DFT results

Te2O5(001) (P21) on a TiO2(101) (I41/amd) substrate | r²SCAN+rVV10 | work per unit area to separate the interface into two free surfaces 0.72 J m-2 | minimum interfacial distance 2.03 angstrom
B6Se in R-3m | r²SCAN | cell volume per atom 9.5 Å^3/atom
intermetallic Sr2Pd3AuBi4 in P-4m2, no. 115 | r²SCAN+rVV10 | density of states at the Fermi energy 0.41 per eV per atom
Se0.52Sb0.28Ge0.1S0.1 glass | r²SCAN+rVV10 (remark: a learned potential made the glass) | constant-volume specific heat (harmonic approximation, 500 K) 0.286 kJ/(kg K) | constant-volume specific heat (harmonic approximation, 600 K) 0.287 kJ/(kg K)
Mg4P6N12S in I-43m, F on S's site | r²SCAN with HSE06 band edges | free-to-bound emission linewidth at 300 K (hole capture in charge state 0) 0.65 eV
SnRb2Br3Cl in Immm, no. 71 | r²SCAN+rVV10 | electron effective mass 0.20 mₑ
GaBN2 in P-6m2, at 1 GPa | TASK (remark: doubtful) | directionally averaged hole effective mass (harmonic mean) 0.511 mₑ
intermetallic Sr2MgAu3Sn4 in P-4m2, no. 115 | r²SCAN | optical absorption per unit volume of a small spherical particle in water between 400 and 700 nm 17 μm²/μm³ | optical absorption per unit volume of a small spherical particle in water between 700 and 1350 nm 8.0 μm²/μm³